Calculated properties

Within r²SCAN, MoPt2-type VPt₂ (No. 71) is found to have a unit cell volume (Z = 2) of 87.30 Å³.

triclinic Ga4 Se5 Te1 (No. 1) was studied in PBEsol, where its cell volume V equals 252.9 Å³ and its number of formula units Z equals 1.

tetragonal Hf4 O16 Si2 Ti1 W1 (No. 115) was studied in PET-OMat-S (machine-learned potential), where its cell volume (Z = 1) equals 286.6 Å³.

Within r²SCAN, rhombohedral Na1 Nd1 S2 (No. 166) is found to have a conventional cell volume (hexagonal axes) of 293.5 Å³ and a number of atoms in the cell of 12.

Within WC, wurtzite boron monophosphide (No. 186) is found to have a cell volume V of 46.30 Å³, a number of formula units Z of 2 and a volume per atom of 11.57 Å³.

Within r2SCAN+rVV10, tetragonal Cd2 Ge1 Se4 (No. 82) is found to have a unit cell volume (Z = 2) of 369.9 Å³.

orthorhombic cobalt monoboride (CoB) (No. 62) was studied in PBEsol, where its conventional cell volume (Z = 4) equals 60.16 Å³.

Within PBEsol, full-Heusler Sr₂AuBi is found to have a conventional cell volume (16 atoms) of 485.0 Å³.

Within r²SCAN, orthorhombic Ir1 Tm3 (No. 62) is found to have a conventional cell volume of 402.7 Å³, a number of formula units Z of 4 and a volume per atom of 25.17 Å³.

orthorhombic Au1 La1 (No. 62) was studied in vdW-DF3-opt2, where its cell volume V equals 216.2 Å³, its number of formula units Z equals 4 and its volume per atom equals 27.03 Å³.

Within PET-MAD-S 1.6 (machine-learned potential), tetragonal P1 Pd6 Te2 (No. 107) is found to have a unit cell volume (18 atoms) of 328.4 Å³ and a volume per atom of 18.25 Å³.

Within r2SCAN+rVV10, orthorhombic Cs2 Cu1 Se4 V1 (No. 70) is found to have a unit cell volume (Z = 8) of 2017 Å³.